Within DFT-PBEsol, FeCu4SeS3 (Cm) (remark: another spin order may be lower) is found to have a net moment per formula unit of 4.00 μB. Within PBE+U, Sr2BiVO6 (I4mm) is found to have a net moment per formula unit of 0.00 μB. CuHgPS4 (Pna2_1) was studied in r2SCAN+rVV10, where its net moment per formula unit equals 0.00 μB. Within DFT-r2SCAN, HfVSi (I4/mmm) (remark: the magnetic order is undecided) is found to have a net moment per formula unit of 0.00 μB. tetragonal trinickel phosphide was studied in r2SCAN+rVV10, where its net moment per formula unit equals 0.00 μB. Cs2InBi (P4_1) was studied in DFT-r2SCAN, where its net moment per formula unit equals 0.00 μB. Within DFT-r2SCAN, Er5Pd2Cu2 (I4/mmm) (remark: 4f moments left out) is found to have a net moment per formula unit of 0.00 μB. Sc3SeS2 (Immm) was studied in DFT-r2SCAN, where its net moment per formula unit equals 0.00 μB. Ta3NiB3 (Cmcm) was studied in DFT-r2SCAN, where its net moment per formula unit equals 0.00 μB. Within r2SCAN+rVV10, SnBiSb (P4/nmm) is found to have a net moment per formula unit of 0.00 μB. Nb5As6 (P6_3/mmc) was studied in DFT-r2SCAN, where its net moment per formula unit equals 0.00 μB. Within DFT-r2SCAN, GdAg4Ge2 (Cmmm) is found to have a net moment per formula unit of 0.00 μB. Within DFT-r2SCAN, VCoB8 (P2_12_12) is found to have a net moment per formula unit of 0.00 μB. Within DFT-HSE06, strontium hexagallate (P6_3mc) is found to have a net moment per formula unit of 0.00 μB. Within DFT-r2SCAN, K4SnF3 (I-43m) is found to have a net moment per formula unit of 0.00 μB. Within revTPSS, Ag2CdVTe4 (I-42m) (remark: another spin order may be lower) is found to have a net moment per formula unit of 1.00 μB.